Computed values

Compound  Symmetry  Case  Functional  Result
CdS$_{2}$Zn  Pna2$_{1}$  S$_{\mathrm{Cd}}$ defect  HSE06  E(1−/2−) - E$_{VBM}$ 1.87 eV; E$_{CBM}$ - E(1−/2−) 0.82 eV
Ca2BiF  P21/c  Bi on F's site  r2SCAN+rVV10 with HSE06 band edges  E(2+/1+) - E$_{VBM}$ 0.19 eV; E$_{CBM}$ - E(2+/1+) 1.37 eV; E(1+/0) - E$_{VBM}$ 0.25 eV; E$_{CBM}$ - E(1+/0) 1.31 eV; E(0/1−) - E$_{VBM}$ 1.21 eV; E$_{CBM}$ - E(0/1−) 0.35 eV